Calculated properties

r2SCAN+rVV10 predicts that rocksalt NaBr (Fm-3m) (T/K = 300) has a 3rd-order/2nd-order force ratio in percent for thermal displacements with classical statistics of 28, a Γ<sub>4ph</sub> as a percentage of Γ<sub>total</sub> for heat-carrying phonons of 25 and a 100 × κ<sub>C</sub>/(κ<sub>P</sub> + κ<sub>C</sub>) of 2.

r2SCAN+U predicts that MnSc<sub>2</sub>VO<sub>6</sub> (P1) (T/K = 600) has a 3rd-order/2nd-order force ratio in percent for thermal displacements with classical statistics of 23, a Γ<sub>4ph</sub> as a percentage of Γ<sub>total</sub> for heat-carrying phonons of 9 and a 100 × κ<sub>C</sub>/(κ<sub>P</sub> + κ<sub>C</sub>) of 20.

r2SCAN+rVV10 predicts that CsIn<sub>7</sub>S<sub>9</sub> (Pmmn) (T/K = 600) has a 3rd-order/2nd-order force ratio in percent for thermal displacements with classical statistics of 28, a Γ<sub>4ph</sub> as a percentage of Γ<sub>total</sub> for heat-carrying phonons of 24 and a 100 × κ<sub>C</sub>/(κ<sub>P</sub> + κ<sub>C</sub>) of 35.

r²SCAN predicts that carbon nitride imide (C<sub>2</sub>HN<sub>3</sub>) (T/K = 300) has a 3rd-order/2nd-order force ratio in percent for thermal displacements with classical statistics of 8 and a 100 × κ<sub>C</sub>/(κ<sub>P</sub> + κ<sub>C</sub>) of 0.00.

r2SCAN+rVV10 predicts that InGeS3 (C2/m) (at 600 K) has a 3rd-order/2nd-order force ratio in percent for thermal displacements with classical statistics of 25, a Γ<sub>4ph</sub> as a percentage of Γ<sub>total</sub> for heat-carrying phonons of 21 and a 100 × κ<sub>C</sub>/(κ<sub>P</sub> + κ<sub>C</sub>) of 15.

r2SCAN+U predicts that CrSnO<sub>4</sub> (P2<sub>1</sub>/c) (T/K = 600) has a 3rd-order/2nd-order force ratio in percent for thermal displacements with classical statistics of 19, a Γ<sub>4ph</sub> as a percentage of Γ<sub>total</sub> for heat-carrying phonons of 6 and a 100 × κ<sub>C</sub>/(κ<sub>P</sub> + κ<sub>C</sub>) of 8.

r2SCAN+U predicts that MnVF<sub>4</sub> (P2<sub>1</sub>/c) (T/K = 300) has a 3rd-order/2nd-order force ratio in percent for thermal displacements with classical statistics of 23, a Γ<sub>4ph</sub> as a percentage of Γ<sub>total</sub> for heat-carrying phonons of 14 and a 100 × κ<sub>C</sub>/(κ<sub>P</sub> + κ<sub>C</sub>) of 7.

r²SCAN gives SrHgO<sub>2</sub> (R-3m) (T/K = 300) a 3rd-order/2nd-order force ratio in percent for thermal displacements with classical statistics of 20, a Γ<sub>4ph</sub> as a percentage of Γ<sub>total</sub> for heat-carrying phonons of 9 and a 100 × κ<sub>C</sub>/(κ<sub>P</sub> + κ<sub>C</sub>) of 1.

r2SCAN+U predicts that KMnF<sub>4</sub> (P2<sub>1</sub>/c) (T/K = 300) has a 3rd-order/2nd-order force ratio in percent for thermal displacements with classical statistics of 20, a Γ<sub>4ph</sub> as a percentage of Γ<sub>total</sub> for heat-carrying phonons of 18 and a 100 × κ<sub>C</sub>/(κ<sub>P</sub> + κ<sub>C</sub>) of 38.

r²SCAN gives monoclinic ZrO<sub>2</sub> (P2<sub>1</sub>/c) (T/K = 300) a 3rd-order/2nd-order force ratio in percent for thermal displacements with classical statistics of 12, a Γ<sub>4ph</sub> as a percentage of Γ<sub>total</sub> for heat-carrying phonons of 4 and a 100 × κ<sub>C</sub>/(κ<sub>P</sub> + κ<sub>C</sub>) of 4.

r²SCAN predicts that KAuO2 (Pmmm) (at 300 K) has a 3rd-order/2nd-order force ratio in percent for thermal displacements with classical statistics of 16, a Γ<sub>4ph</sub> as a percentage of Γ<sub>total</sub> for heat-carrying phonons of 16 and a 100 × κ<sub>C</sub>/(κ<sub>P</sub> + κ<sub>C</sub>) of 1.

r²SCAN predicts that Ag<sub>2</sub>MgSiS<sub>4</sub> (I-42m) (T/K = 300) has a 3rd-order/2nd-order force ratio in percent for thermal displacements with classical statistics of 21, a Γ<sub>4ph</sub> as a percentage of Γ<sub>total</sub> for heat-carrying phonons of 26 and a 100 × κ<sub>C</sub>/(κ<sub>P</sub> + κ<sub>C</sub>) of 18.